First-principles data

B1 lanthanum arsenide was studied in DFT-r2SCAN, where its volume of the conventional unit cell (8 atoms) equals 238.5 Å³.

Within DFT-PBE, zinc-blende GaN in F-43m is found to have a volume of the conventional unit cell of 94.08 Å³, a number of atoms in the cell of 8 and a volume per atom of 11.76 Å³.

trigonal SrMn2P2 in P-3m1, trigonal was studied in DFT-r2SCAN (remark: doubtful: it relaxed to a cell whose proportions differ from the given one's by over 8%), where its volume of the conventional unit cell (5 atoms) equals 110.6 Å³.

tetragonal LiCu2CrO3 in P42/mnm, tetragonal was studied in PBE+U, where its volume of the conventional unit cell (Z = 4) equals 317.2 Å³.

rhombohedral AgMn4O8 in R-3m, rhombohedral was studied in PET-OMat-S (machine-learned potential), where its volume of the conventional unit cell (hexagonal axes) equals 513.5 Å³ and its number of formula units Z equals 3.

Within DFT-HSE06, NbRh2Zn in P4/mmm is found to have a volume of the conventional unit cell (Z = 1) of 57.95 Å³.

orthorhombic LuIn2N3 in Immm, orthorhombic was studied in DFT-PBE, where its volume of the conventional unit cell (Z = 2) equals 159.7 Å³ and its volume per atom equals 13.31 Å³.

rhombohedral Ga3ScO6 in R3, rhombohedral was studied in MACE-MPA-0+D3(BJ) (machine-learned potential), where its volume of the conventional unit cell (hexagonal axes, Z = 3) equals 308.5 Å³ and its volume per atom equals 10.28 Å³.

Within GFN1-xTB (tight binding), orthorhombic NbSi4C5 in Imm2, orthorhombic is found to have a volume of the conventional unit cell of 235.6 Å³ and a number of formula units Z of 2.

Within HSE06+D3, rhombohedral VSe7F48 in R-3, rhombohedral is found to have a volume of the conventional unit cell (hexagonal axes) of 2466 Å³ and a number of formula units Z of 3.

Within rSCAN, B2 VRu is found to have a volume of the conventional unit cell (2 atoms) of 26.65 Å³.

trigonal CaK2Se2 in P-3m1, trigonal was studied in DFT (LDA), where its volume of the conventional unit cell (Z = 1) equals 145.3 Å³ and its volume per atom equals 29.05 Å³.

Within DFT-PBEsol, orthorhombic Sc3NbMn4 in Pmmm, orthorhombic is found to have a volume of the conventional unit cell of 121.5 Å³ and a number of formula units Z of 1.

Within HISS, monoclinic Hg4S3Te in Pm, monoclinic is found to have a volume of the conventional unit cell (8 atoms) of 220.2 Å³.

Within DFT-PBE, zinc-blende SiGe is found to have a volume of the conventional unit cell of 176.8 Å³, a number of formula units Z of 4 and a volume per atom of 22.10 Å³.

Within PET-OMAD-S (machine-learned potential), hexagonal IrZnIn2 in P63/mmc, hexagonal is found to have a volume of the conventional unit cell of 145.3 Å³ and a number of formula units Z of 2.

Within DFT-r2SCAN, trigonal SrMgZn2In2 in P-3m1, trigonal is found to have a volume of the conventional unit cell of 142.1 Å³ and a number of formula units Z of 1.

Within DFT-r2SCAN, hexagonal K2Zn2AlAs3 in P63mc, hexagonal is found to have a volume of the conventional unit cell of 395.5 Å³ and a number of formula units Z of 2.

Within Stillinger-Weber (force field), CdZnSSe in P3m1 is found to have a volume of the conventional unit cell of 95.29 Å³ and a number of formula units Z of 1.

Within revPBE, orthorhombic InGaN2 in Pmn21, orthorhombic is found to have a volume of the conventional unit cell of 113.4 Å³ and a number of formula units Z of 2.

tetragonal La5ZnIn4 in P4/mmm, tetragonal was studied in DFT-r2SCAN, where its volume of the conventional unit cell equals 300.8 Å³, its number of formula units Z equals 1 and its volume per atom equals 30.08 Å³.

Within r2SCAN+U, tetragonal LaAcCuO4 in I4mm, tetragonal is found to have a volume of the conventional unit cell of 197.0 Å³ and a number of formula units Z of 2.

Within DFT-r2SCAN, monoclinic LiSb(BO3)2 in P21/c, monoclinic is found to have a volume of the conventional unit cell (20 atoms) of 197.0 Å³.

orthorhombic Ta3V in Cmmm, orthorhombic was studied in PET-MAD-S 1.6 (machine-learned potential), where its volume of the conventional unit cell (8 atoms) equals 136.3 Å³.

Within DFT-r2SCAN, orthorhombic ZrNb2C3 in Immm, orthorhombic is found to have a volume of the conventional unit cell (12 atoms) of 141.5 Å³.

Within DFT-r2SCAN, orthorhombic La2Mn2O5 in Pbam, orthorhombic is found to have a volume of the conventional unit cell of 231.3 Å³ and a number of atoms in the cell of 18.

tetragonal SrPd4In6 in I-42m, tetragonal was studied in DFT-r2SCAN, where its volume of the conventional unit cell (Z = 2) equals 495.2 Å³ and its volume per atom equals 22.51 Å³.

beta-Cu2P2O7 in C2/m was studied in CHGNet 0.3.0 (machine-learned potential), where its volume of the conventional unit cell equals 253.4 Å³, its number of formula units Z equals 2 and its volume per atom equals 11.52 Å³.

Within r2SCAN+SOC, UCu5 in F-43m is found to have a volume of the conventional unit cell (24 atoms) of 336.2 Å³.

Within SevenNet-0 (machine-learned potential), trigonal KIrTe2 in P-3m1, trigonal is found to have a volume of the conventional unit cell of 117.2 Å³ and a number of formula units Z of 1.

Within DFT-r2SCAN, tetragonal MnGa3 in P42/mnm, tetragonal is found to have a volume of the conventional unit cell of 265.4 Å³ and a number of formula units Z of 4.

hcp Co in P63/mmc was studied in revTPSS, where its volume of the conventional unit cell (2 atoms) equals 20.74 Å³.